Simulation summary

[r2SCAN meta-GGA] MnPt2Ni9 in P-3m1 (remark: another spin order may be lower): net moment per formula unit = 11.62 μB
[r2SCAN meta-GGA] Tm6Ta5C11 in P2/m (remark: 4f moments left out): net magnetic moment per formula unit = 0.00 μB
[r2SCAN meta-GGA] WFe6Ga2 in P-31m: total spin moment = 13.81 μB/formula unit
[BEEF-vdW] BiMnO3 in C2/c: total magnetic moment = 4.0 μB per formula unit
[rMS-RPBEl] MnNi6Ga in P4/mmm: net moment = 6.08 μB/formula unit
[DFT (PBEsol)] TiV2B4 in Immm: magnetic moment = 0.00 μB per formula unit
[r2SCAN+rVV10] LaBiTe in Pnma: net magnetic moment = 0.00 μB/formula unit
[r2SCAN+rVV10] NaB3S5 in Pna21: magnetic moment = 0.00 μB/formula unit
[r2SCAN meta-GGA] Y3FeIn5 in P-62m (remark: not the ground state; doubtful: the run may have ended in a false, metastable or unconverged electronic or spin state): net magnetic moment = 2.04 μB/formula unit
[r2SCAN meta-GGA] CaPt2Si2 in I4/mmm: net moment = 0.00 μB/formula unit
[r2SCAN+U] CuNi2PtO5 in P2/m: magnetic moment = 0.00 μB/formula unit
[OFR2] B2 CoFe: total magnetic moment = 4.55 μB/formula unit
[DFT (PBEsol)] WHf5Cr2N8 in Cm (remark: not the ground state): net magnetic moment = 1.84 μB/formula unit
[r2SCAN meta-GGA] BaCoPuS3 in Cmcm: net magnetic moment per formula unit = 3.0 μB
[DFT-LDA] AlB2-type CrB2 in P6/mmm: net moment = 0.00 μB/formula unit
[r2SCAN+rVV10] Cd5Te4Se in P3m1: magnetic moment per formula unit = 0.00 μB
[r2SCAN meta-GGA] Nb4CN2 in C2/m: magnetic moment = 0.00 μB per formula unit
[r2SCAN meta-GGA] In2VO5 in Pnma (remark: the magnetic order is undecided): magnetic moment = 1.00 μB per formula unit
[r2SCAN meta-GGA] Pb2MnZnO2SeS in P3m1 (remark: another spin order may be lower): net magnetic moment = 5.00 μB per formula unit
[r2SCAN meta-GGA] Nb2CoIrPt8 in P-4m2 (remark: doubtful: two programs disagree under PBEsol; another spin order may be lower): magnetic moment per formula unit = 2.19 μB
[DFT (PBEsol)] FeNiSi in Cmcm (remark: not the ground state): magnetic moment = 1.80 μB/formula unit
[DFT (PBE)] CrSi2 in Fm-3m (remark: another spin order may be lower): magnetic moment per formula unit = 2.64 μB
[r2SCAN+rVV10] Y3HO3ClF in P-3m1: magnetic moment = 0.00 μB/formula unit
[HSE06 hybrid DFT] Mg2MnWO6 in R3: total spin moment = 0.00 μB per formula unit
[r2SCAN meta-GGA] Ca2BN2 in C2/m: net moment per formula unit = 0.00 μB
[r2SCAN meta-GGA] CaMn2F6 in P42/mnm: magnetic moment = 0.00 μB/formula unit
[r2SCAN meta-GGA] La2AuN2F in P2/m: magnetic moment = 0.00 μB/formula unit
[optB88-vdW] BaTe2 in I4/mcm: total spin moment per formula unit = 0.00 μB
[r2SCAN+U+rVV10] Rb2WCl6 in I4/mmm: magnetic moment = 0.00 μB per formula unit
[r2SCAN meta-GGA] Ni7Cu2 in P-62m (remark: another spin order may be lower): magnetic moment per formula unit = 4.52 μB
[r2SCAN meta-GGA] Ag6GeF12 in R-3: magnetic moment = 2.00 μB/formula unit
[MS0] MnGe2 in Fmmm (remark: another spin order may be lower): total magnetic moment = 1.00 μB per formula unit